First-principles data

PET-OMat-S (machine-learned potential) run on NiCoIrAl3 intermetallic [P4mm, tetragonal] finished: unit cell volume = 74.99 Å³, number of atoms in the cell = 6
PET-MAD-S 1.6 (machine-learned potential) run on Nb2Mo2CN2 [Imm2] finished: cell volume V (Z = 2) = 162.2 Å³, volume per atom = 11.59 Å³
GGA-PBEsol run on ordered Ba2Zn0.5Cd0.5 [P2/m, monoclinic] finished: cell volume V (6 atoms) = 251.6 Å³, volume per atom = 41.93 Å³
GGA-PBEsol run on cobalt telluride CoTe [P63/mmc, hexagonal] finished: volume of the unit cell = 66.83 Å³, number of formula units Z = 2